Computed values

When Si (space group Ia$\bar{3}$) is calculated with WC, the cell volume (16 atoms) is 289.1 Å³ and the volume per atom is 18.07 Å³.
When AlBP2 (space group P-4m2) is calculated with PBEsol, the conventional cell volume is 62.73 Å³ and the number of formula units Z is 1.